* Sn in Si(001) at +2% strain under Cl at Δμ = −0.06 eV: our DFT code (LDA) surface energy per unit area 0.377 J m⁻², distance to the nearest phase boundary 0.97 eV, segregation energy E_seg -0.108 eV
* Si incorporated in Ge(001) at ε = +1% under Sb exposure with Δμ(Sb) = −0.05 eV: VASP (PBE) surface energy per unit area 0.262 J m⁻², clearing chemical potential -0.641 eV, distance to the nearest phase boundary 0.59 eV, segregation energy E_seg 0.0556 eV